First-principles data

compound & space group & theory & magnetisation [T] & spin polarisation at Fermi level [%] \\
\hline
PbCr$_{5}$Se$_{8}$ & C2/m & r2SCAN meta-GGA & 0.58 & 88 \\
Cs3Ce3PuSe8 & R-3m & r²SCAN+rVV10 & 0.15 & 100 \\